Pb3Sn3STe5 (Cm, #8)
functional: PET-MAD-S 1.6 (machine-learned potential)
volume of the unit cell: 791.9 Å³
number of atoms in the cell: 24
volume per atom: 33.00 Å³

Cd2CuI5 (P2_1/m, #11)
functional: r²SCAN+rVV10
unit cell volume: 544.8 Å³
number of formula units Z: 2

MnBaAsF (P4/nmm, #129)
functional: r2SCAN
volume of the unit cell (8 atoms): 174.9 Å³

Ga2SiO5 (C2/m, #12)
functional: HSE06
cell volume (Z = 4): 385.3 Å³
volume per atom: 12.04 Å³

CsBiMoSe5 (P3)
functional: r2SCAN
unit cell volume: 1019 Å³
number of atoms in the cell: 24
volume per atom: 42.45 Å³

Fe2NbTiTa4 (P4/mmm, #123)
functional: r2SCAN
unit cell volume (8 atoms): 128.3 Å³

Bi3Sn3La2 (Pmmm, #47)
functional: r²SCAN+rVV10
unit cell volume: 233.0 Å³
number of formula units Z: 1
volume per atom: 29.12 Å³

InBi2O4F (I-4m2, #119)
functional: r2SCAN
unit cell volume (Z = 2): 254.6 Å³